DFT results

Calculations on rutile CrO2 in P42/mnm with AM05 yield a Cr spin moment of 1.71 Bohr magnetons.

With PBE+D3, we obtain for chromium tetraphosphide in C2/c a Cr spin moment of 0.00 Bohr magnetons.